{"compound": "LiSr2PuSe4", "space_group": "P2/m, monoclinic", "method": "r2SCAN+rVV10", "hole mass (along b) [m_e]": 1.2, "hole mass (along c) [m_e]": 4.2}
{"compound": "Li3Al(BO3)2", "space_group": "P-1, triclinic", "method": "r²SCAN", "hole mass (at 3° from the normal to the bc plane) [m_e]": 3.9, "hole mass (at 3° from the normal to the ac plane) [m_e]": 19}
{"compound": "AgZnScCl6", "space_group": "P-31c, trigonal", "method": "r²SCAN", "hole mass (in the ab plane) [m_e]": 2.5, "hole mass (along c) [m_e]": 1.7}
{"compound": "Y2ZrSe5", "space_group": "Pnma, orthorhombic", "method": "r²SCAN", "hole mass (along c) [m_e]": 0.44, "hole mass (along b) [m_e]": 0.74, "hole mass (along a) [m_e]": 0.83}
{"compound": "C26H18Br2Cl2CuN4O6S2", "space_group": "P-1, triclinic", "method": "r2SCAN+rVV10", "hole mass (at 11° from [111]) [m_e]": 2.0, "hole mass (at 9° from [11−1]) [m_e]": 8.2, "hole mass (at 10° from [1−10]) [m_e]": 49}
{"compound": "Rb3CeU2Se6", "space_group": "C2/m, monoclinic", "method": "r2SCAN+rVV10", "hole mass (along b) [m_e]": 2.5, "hole mass (along a) [m_e]": 2.5}
{"compound": "CaCd4O5", "space_group": "I4/m, tetragonal", "method": "r²SCAN", "hole mass (in the ab plane) [m_e]": 2.5, "hole mass (along c) [m_e]": 0.74}
{"compound": "ZnSeO4", "space_group": "I-4", "method": "r²SCAN", "hole mass (in the ab plane) [m_e]": 6.1, "hole mass (along c) [m_e]": 7.0}